First-principles data

Sr₃AlSb₃ (Cmce), (001) slab by the study of adsorption in HSE06 (starting from r2SCAN+rVV10's structures) → adsorption energy of H by HSE06 1.08 eV
Sr4SiTeSe (I212121), (100) surface, slab: large by the study of adsorption in HSE06 (starting from r2SCAN+rVV10's structures) (remark: at this coverage) → adsorption energy of H by HSE06 -0.09 eV